According to DFT (r2SCAN), orthorhombic Ca$_{2}$AuSi$_{3}$ in Fmmm has an energy above hull (E$_{hull}$) of 0.0 meV atom⁻¹, a cohesive energy of 4.29 eV/atom, a N(E$_{F}$) of 0.12 per eV per atom, a bare linear specific-heat coefficient γ$_{b}$ of 1.68 mJ/(mol K²), a density ρ of 4.71 g/cm^3 and a heat of formation with spin-orbit effects included of -0.702 eV/atom.

At the r2SCAN+rVV10 level, monoclinic BaInSn$_{2}$Br$_{8}$ in P2/m shows an energy above hull (E$_{hull}$) of 116 meV atom⁻¹, a cohesive energy of 3.14 eV/atom, a N(E$_{F}$) of 0.22 per eV per atom, a bare linear specific-heat coefficient γ$_{b}$ of 6.1 mJ/(mol K²), a density ρ of 4.37 g/cm^3 and a heat of formation with spin-orbit effects included of -1.163 eV/atom.

At the DFT (r2SCAN) level, tetragonal LaIrPdGe$_{2}$ in P4/nmm shows an energy above hull (E$_{hull}$) of 0.0 meV atom⁻¹, a cohesive energy of 5.47 eV/atom, a N(E$_{F}$) of 0.53 per eV per atom, a bare linear specific-heat coefficient γ$_{b}$ of 6.25 mJ/(mol K²), a density ρ of 10.08 g/cm^3 and a heat of formation with spin-orbit effects included of -0.886 eV/atom.

According to r2SCAN+rVV10, orthorhombic LiY$_{2}$Te$_{3}$ in Immm has an energy above hull (E$_{hull}$) of 7 meV atom⁻¹, a cohesive energy of 4.52 eV/atom, a N(E$_{F}$) of 0.34 per eV per atom, a bare linear specific-heat coefficient γ$_{b}$ of 4.80 mJ/(mol K²), a density ρ of 5.55 g/cm^3 and a heat of formation with spin-orbit effects included of -1.540 eV/atom.

According to DFT (r2SCAN), orthorhombic LaYCu$_{2}$ in Amm2 has an energy above hull (E$_{hull}$) of 32 meV atom⁻¹, a cohesive energy of 4.13 eV/atom, a N(E$_{F}$) of 0.77 per eV per atom, a bare linear specific-heat coefficient γ$_{b}$ of 7.28 mJ/(mol K²) and a density ρ of 6.33 g/cm^3.

At the DFT (r2SCAN) level, tetragonal SrLa$_{4}$Mg$_{5}$ in P4/mmm shows an energy above hull (E$_{hull}$) of 13 meV atom⁻¹, a cohesive energy of 2.72 eV/atom, a N(E$_{F}$) of 0.84 per eV per atom, a bare linear specific-heat coefficient γ$_{b}$ of 19.7 mJ/(mol K²) and a density ρ of 3.90 g/cm^3.

According to r2SCAN+U, orthorhombic Cu$_{3}$Mn$_{4}$O$_{12}$ in Immm has an energy above hull (E$_{hull}$) of 78 meV atom⁻¹, a N(E$_{F}$) of 0.09 per eV per atom, a bare linear specific-heat coefficient γ$_{b}$ of 4.0 mJ/(mol K²) and a density ρ of 5.55 g/cm^3.

At the DFT (r2SCAN) level, orthorhombic UNiRuPt in Pmmm shows an energy above hull (E$_{hull}$) of 31 meV atom⁻¹, a cohesive energy of 6.04 eV/atom, a N(E$_{F}$) of 0.85 per eV per atom, a bare linear specific-heat coefficient γ$_{b}$ of 8.04 mJ/(mol K²), a density ρ of 15.83 g/cm^3 and a heat of formation with spin-orbit effects included of -0.580 eV/atom.